- AuBiOS [C2/m]: r²SCAN + spin-orbit coupling (remark: The undoped crystal's own electrons and holes change the coefficient by 10 μV/K or more up to 10²⁰ per cm³ at 300 K, up to 10²⁰ at 600 K and up to 10²⁰ at 900 K, and the second set's often at heavier doping and lower temperature too. Those values hang on the overlap, and on giving electrons and holes the same relaxation time. r2SCAN can close a real gap. HSE06 gives these bands a gap of 0.03 eV) S (undoped, τ ∝ 1/DOS, 300 K) -43 μV K⁻¹, S (undoped, τ ∝ 1/DOS, 600 K) -50 μV K⁻¹, S (undoped, τ ∝ 1/DOS, 900 K) -46 μV K⁻¹
- Ba3AsN [C2/m]: r²SCAN + spin-orbit coupling S (undoped, τ ∝ 1/DOS, 600 K) 496 μV K⁻¹, S (undoped, τ ∝ 1/DOS, 900 K) 275 μV K⁻¹
- CuAgSr2Se2F2 [P-4m2]: r²SCAN + spin-orbit coupling S (undoped, τ ∝ 1/DOS, 900 K) -818 μV K⁻¹
- Cu3PSe2S2 [Pmn21]: HSE06 + spin-orbit coupling S (undoped, τ ∝ 1/DOS, 900 K) 112 μV K⁻¹
- NbO2 [P21/c]: r²SCAN + spin-orbit coupling (remark: The undoped crystal's own electrons and holes change the coefficient by 10 μV/K or more up to 10¹⁸ per cm³ at 300 K, up to 10²⁰ at 600 K and up to 10²¹ at 900 K, and the second set's often at heavier doping and lower temperature too. Those values, of which some even have their sign reversed, hang on the gap, and on giving electrons and holes the same relaxation time. r2SCAN usually makes a gap too narrow. HSE06 gives these bands a gap of 0.99 eV) S (undoped, τ ∝ 1/DOS, 300 K) -366 μV K⁻¹, S (undoped, τ ∝ 1/DOS, 600 K) -272 μV K⁻¹, S (undoped, τ ∝ 1/DOS, 900 K) -174 μV K⁻¹
- Au4SnP10 [R3m]: r²SCAN + spin-orbit coupling (remark: The undoped crystal's own electrons and holes change the coefficient by 10 μV/K or more up to 10²⁰ per cm³ at 300 K, up to 10²⁰ at 600 K and up to 10²¹ at 900 K, and the second set's often at heavier doping and lower temperature too. Those values, of which some even have their sign reversed, hang on the overlap, and on giving electrons and holes the same relaxation time. r2SCAN can close a real gap. HSE06 gives these bands no gap) S (undoped, τ ∝ 1/DOS, 300 K) -12 μV K⁻¹, S (undoped, τ ∝ 1/DOS, 600 K) -17 μV K⁻¹, S (undoped, τ ∝ 1/DOS, 900 K) -21 μV K⁻¹
- AgC2O2 [P21/c]: r²SCAN + spin-orbit coupling S (undoped, τ ∝ 1/DOS, 900 K) -914 μV K⁻¹
- Cs2PbCl6 [Fm-3m]: r²SCAN + spin-orbit coupling S (undoped, τ ∝ 1/DOS, 900 K) -872 μV K⁻¹
- niobium sesquioxide (Nb2O3) [C2/c]: HSE06 + spin-orbit coupling S (undoped, τ ∝ 1/DOS, 300 K) -9 μV K⁻¹, S (undoped, τ ∝ 1/DOS, 600 K) -34 μV K⁻¹, S (undoped, τ ∝ 1/DOS, 900 K) -47 μV K⁻¹
- LiRh2Si2 [P4/mbm]: HSE06 + spin-orbit coupling S (undoped, τ ∝ 1/DOS, 300 K) -14 μV K⁻¹, S (undoped, τ ∝ 1/DOS, 600 K) -11 μV K⁻¹, S (undoped, τ ∝ 1/DOS, 900 K) -6 μV K⁻¹
- MgCa2Sb2 [Cmc21]: HSE06 + spin-orbit coupling S (undoped, τ ∝ 1/DOS, 900 K) -132 μV K⁻¹
- Al3ScC3 [P63/mmc]: HSE06 + spin-orbit coupling S (undoped, τ ∝ 1/DOS, 600 K) 294 μV K⁻¹, S (undoped, τ ∝ 1/DOS, 900 K) 187 μV K⁻¹
- γ-Cu3SbS3: HSE06 + spin-orbit coupling S (undoped, τ ∝ 1/DOS, 900 K) -480 μV K⁻¹
- AuLaGe [P63mc]: r²SCAN + spin-orbit coupling (remark: The undoped crystal's own electrons and holes change the coefficient by 10 μV/K or more up to 10²⁰ per cm³ at 300 K, up to 10²⁰ at 600 K and up to 10²¹ at 900 K, and the second set's often at heavier doping and lower temperature too. Those values, of which some even have their sign reversed, hang on the overlap, and on giving electrons and holes the same relaxation time. r2SCAN can close a real gap) S (undoped, τ ∝ 1/DOS, 300 K) 53 μV K⁻¹, S (undoped, τ ∝ 1/DOS, 600 K) 85 μV K⁻¹, S (undoped, τ ∝ 1/DOS, 900 K) 75 μV K⁻¹
- Ba2TeSe2 [I4/mmm]: r²SCAN + spin-orbit coupling S (undoped, τ ∝ 1/DOS, 900 K) -543 μV K⁻¹
- ZnCaSrSbP [Cmc21]: HSE06 + spin-orbit coupling S (undoped, τ ∝ 1/DOS, 300 K) 925 μV K⁻¹, S (undoped, τ ∝ 1/DOS, 600 K) 484 μV K⁻¹, S (undoped, τ ∝ 1/DOS, 900 K) 324 μV K⁻¹